With HSE12, we obtain for Yb3Ag2HgGe3 in Amm2 a unit-cell volume (Z = 2) of 399.4 Å³.